Simulation summary

cubic Er3PbB (Pm-3m) | PBEsol | DOS within ~0.2 eV of EF: 3.387 states/eV per atom | spin polarization ratio near the Fermi energy: -82.28 % | maximum site-projected spin moment: 2.590 μ_B
hexagonal GaAs (P63/mmc) | N12 | DOS within ~0.2 eV of EF: 0.406 states/eV per atom | average Fermi velocity: 8.437 10⁵ m/s | ΔE relative to the ZB phase: 321.5 meV/atom